DFT (r2SCAN) predicts that trigonal Mg2SeS (P3m1) has an orientation-averaged linear CTE (1300 K) of 7.0 10⁻⁶/K.

r²SCAN+rVV10 predicts that orthorhombic Cd2ZnSe3 (Imm2) has an orientation-averaged linear CTE (100 K) of 1.7 10⁻⁶/K, an orientation-averaged linear CTE (200 K) of 4.3 10⁻⁶/K, an orientation-averaged linear CTE (300 K) of 4.9 10⁻⁶/K, an orientation-averaged linear CTE (400 K) of 5.2 10⁻⁶/K, an orientation-averaged linear CTE (500 K) of 5.3 10⁻⁶/K and an orientation-averaged linear CTE (700 K) of 5.4 10⁻⁶/K.

r²SCAN+rVV10 gives antiperovskite Sr3SnO (Pm-3m) an orientation-averaged linear CTE (1000 K) of 15.4 10⁻⁶/K.

DFT (r2SCAN) gives tetragonal Nb3Au2 (I4/mmm) an orientation-averaged linear CTE (100 K) of 6.5 10⁻⁶/K, an orientation-averaged linear CTE (200 K) of 8.3 10⁻⁶/K, an orientation-averaged linear CTE (300 K) of 8.7 10⁻⁶/K, an orientation-averaged linear CTE (400 K) of 8.9 10⁻⁶/K, an orientation-averaged linear CTE (500 K) of 9.0 10⁻⁶/K and an orientation-averaged linear CTE (700 K) of 9.1 10⁻⁶/K.

As measured, InAs (zincblende, F-43m) has a linear thermal expansion coefficient of 5.19 10⁻⁶/K. r²SCAN+rVV10 gives wurtzite InAs (P6_3mc) an orientation-averaged linear CTE (100 K) of 2.1 10⁻⁶/K, an orientation-averaged linear CTE (200 K) of 4.4 10⁻⁶/K, an orientation-averaged linear CTE (300 K) of 5.0 10⁻⁶/K, an orientation-averaged linear CTE (400 K) of 5.2 10⁻⁶/K, an orientation-averaged linear CTE (500 K) of 5.3 10⁻⁶/K and an orientation-averaged linear CTE (700 K) of 5.4 10⁻⁶/K.

DFT (r2SCAN) predicts that orthorhombic Ti5B6 (Cmmm) has an orientation-averaged linear CTE (100 K) of 1.4 10⁻⁶/K, an orientation-averaged linear CTE (200 K) of 4.1 10⁻⁶/K, an orientation-averaged linear CTE (300 K) of 5.8 10⁻⁶/K, an orientation-averaged linear CTE (400 K) of 6.8 10⁻⁶/K, an orientation-averaged linear CTE (500 K) of 7.3 10⁻⁶/K and an orientation-averaged linear CTE (700 K) of 7.9 10⁻⁶/K.